r²SCAN with HSE06 band edges run on TaSi₂/Si (110), with segregated Ge (remark: this method failed its lab check) finished: n-type SBH = 0.48 eV, p-type SBH = 0.64 eV